Calculated properties

* NaSrPtAs in Pnma: DFT-PBE unit cell volume (Z = 4) 375.7 Å³, volume per atom 23.48 Å³
* CaNbVO6 in P1: MACE-MPA-0 (machine-learned potential) unit cell volume (9 atoms) 122.6 Å³
* CaO2 (calcium peroxide) in Immm: hybrid DFT (HSE06) unit cell volume 76.57 Å³, number of formula units Z 2, volume per atom 12.76 Å³
* ScBi (scandium bismuthide) in P6_3/mmc: r²SCAN+rVV10 unit cell volume (4 atoms) 109.1 Å³
* Zr4GeCdC2 in P-6m2: DFT-PBEsol unit cell volume 136.1 Å³, number of atoms in the cell 8, volume per atom 17.01 Å³
* BeSn3O7 in P6_3: DFT (r2SCAN) unit-cell volume 253.2 Å³, number of atoms in the cell 22
* Pb2CdTe3 in P-3m1: DFT (r2SCAN) unit cell volume 195.1 Å³, number of formula units Z 1
* W4NbC5 in Amm2: hybrid DFT (HSE06) unit cell volume 209.7 Å³, number of atoms in the cell 20
* CuSc5Se4 in I4/m: DFT (r2SCAN) volume of the unit cell 402.8 Å³, number of atoms in the cell 20
* GaAl2BP4 in Pm: MACE-MPA-0+D3(BJ) (machine-learned potential) unit cell volume (8 atoms) 143.2 Å³
* ScMgNi5 in R-3m: DFT (r2SCAN) cell volume V (hexagonal axes) 1617 Å³, number of atoms in the cell 126, volume per atom 12.83 Å³
* Zn11Ga17Al in Cm: DFT (r2SCAN) cell volume V 970.9 Å³, number of formula units Z 2, volume per atom 16.74 Å³
* Mg4Sc5Ni in P4/mmm: vdW-DF-C09 unit-cell volume 212.2 Å³, number of atoms in the cell 10, volume per atom 21.22 Å³
* Mg3CuAl3Si2 in P-62m: DFT (r2SCAN) unit cell volume 151.2 Å³, number of formula units Z 1
* InNbC2 in P6_3mc: DFT (r2SCAN) unit cell volume 124.2 Å³, number of formula units Z 2
* Nb10Cr in C2/m: DFT-PBEsol cell volume (22 atoms) 372.7 Å³